formula  space group  functional  energy above the convex hull [meV/atom]  cohesive energy [eV atom⁻¹]  calculated density [g/cm3]  ΔE_f with SOC [eV atom⁻¹]
PtAsP  P213  r2SCAN  17  4.65  9.90  -0.673